With r2SCAN+rVV10, we obtain for C₉H₁₀HoN₃O₉ (space group P1̄) a C45 of 3.9 GPa, a C46 of -0.6 GPa and a C56 of -1.0 GPa.
Calculations on the rubidium gadolinium copper sulfide Rb₂Gd₄Cu₄S₉ (space group C2/m) with r2SCAN yield a C11 of 94.9 GPa, a C12 of 41.5 GPa, a C13 of 35.7 GPa, a C22 of 123 GPa, a C23 of 22.3 GPa and a C33 of 105 GPa.
Calculations on YAg₃P₂S₈ (space group C2/c) with r2SCAN yield a C11 of 48.9 GPa, a C12 of 26.2 GPa, a C13 of 34.3 GPa, a C22 of 66.1 GPa, a C23 of 35.3 GPa and a C33 of 58.9 GPa.
Calculations on the bismuth nickel tin oxide BiNi₂SnO₆ (space group R3) with r2SCAN+U yield a C11 of 278 GPa, a C12 of 135 GPa, a C13 of 109 GPa, a C33 of 203 GPa, a C44 of 79.9 GPa and a C14 of -4.4 GPa.